{"formula": "Y₂Ir₂Sn", "sg": "C2/c, #15", "xc": "r2SCAN", "magnetic moment [μB/formula unit]": 0.00}
{"formula": "Lu2Pt", "sg": "Pnma", "xc": "r2SCAN", "magnetic moment [μB/formula unit]": 0.00}